{"compound": "MgZrTe₂I₂", "space_group": "P3̄m1, No. 164", "method": "r2SCAN+D4", "B_0 [GPa]": 20}